Simulation summary

rock salt NiO, start: HSE06 / spin-polarised G0W0@HSE06 (with PBE+U's spin-orbit coupling added) / E_g (HSE06+G0W0+SOC) 5.00 eV / conduction band edge spin splitting (HSE06+G0W0 with SOC) 0.00 eV / energy of the lowest unoccupied d state above the CBM (G0W0 on HSE06, with SOC) 0.53 eV